| Formula | Space group | Theory | Remark | Total spin moment [μB per formula unit] |
|---|---|---|---|---|
| Ca2In3Sn3 | Pmmm, No. 47 | DFT (r2SCAN) | - | 0.00 |
| Hf2NiPt | Amm2 | DFT (r2SCAN) | - | 0.00 |
| FeNb4Se8 | P6_3/mmc, No. 194 | r2SCAN+rVV10 | the magnetic order is undecided | 0.00 |
| SrRhCd2 | Cmcm, No. 63 | DFT (r2SCAN) | - | 0.00 |
| L12 MnPt3 | - | HLE17 | - | 4.95 |
| Re2SbO6 | C2/c, No. 15 | DFT (PBE) | - | 0.00 |
| GaMoF4 | I4_1md, No. 109 | r2SCAN+U | - | 0.00 |
| Mg2VO3 | C2/m, No. 12 | hybrid DFT (HSE06) | - | 0.00 |
| LiMoF5 | P4/n, No. 85 | DFT (r2SCAN) | - | 0.00 |
| Co6PtPd | Fm-3m | DFT (r2SCAN) | - | 12.70 |
| PbSi53 | F-43m, No. 216 | r2SCANh | - | 0.00 |
| ZnSnAsP | Cc, No. 9 | DFT (r2SCAN) | - | 0.00 |